First-principles data

With DFT (r2SCAN), we obtain for La2PtAuZn4 in Amm2 an absorption of a small sphere in water (400 to 700 nm) of 17 μm²/μm³ and an absorption of a small sphere in water (700 to 1350 nm) of 6.0 μm²/μm³.
With DFT (r2SCAN), we obtain for Cs3Rb3AlF8 in R-3m an electrons per atom (filled shells, F 2p) of 5.8 and a band centre from the Fermi level (filled shells, F 2p) of -6.71 eV.
With DFT (r2SCAN), we obtain for Rb8ZrMo6O24 in C2/m an electron density of states mass of 10 m_e, an effective density of conduction states at 300 K of 8.1e+20 per cm³, a distance to the next conduction band of 0.00 eV, a hole density of states mass of 19 m_e, an effective density of valence states at 300 K of 2e+21 per cm³ and a distance to the next valence band of 0.01 eV.
In experiments on In0.5Al0.5N (alloy, wurtzite, P63mc), the optical gap is 2.56 eV (film, sputtered on sapphire, degenerate n-type 10^20-10^21 cm-3, Burstein-Moss shifted). Calculations on ordered In0.5Al0.5N in P3m1 with GLLB-SC yield a calculated smallest direct gap of 2.046 eV.
Measurements on unstrained Ta2O5 (phase not stated) find a band gap of 3.9 eV. Calculations on Ta2O5 in Cmmm (+2.4% shear strain between [100] and [010]) with hybrid DFT (HSE06) yield a calculated band gap of 3.7 eV.
With r2SCAN+rVV10, we obtain for Nb2PtSe2S4 in C2/m a rms displacement along one axis at 0 K (Pt) of 0.034 Å, a rms displacement along one axis at 0 K (Nb) of 0.035 Å, a rms displacement along one axis at 0 K (Se) of 0.040 Å and a rms displacement along one axis at 0 K (S) of 0.048 Å.
With DFT (r2SCAN), we obtain for α-dysprosium sesquisulfide a mean Bader charge (Dy) of 1.95 e and a mean Bader charge (S) of -1.30 e.
Calculations on chromium diiodide in C2/m with r2SCAN+U+rVV10 yield a mean Bader basin volume (Cr) of 14.0 Å³ and a mean Bader basin volume (I) of 43.5 Å³.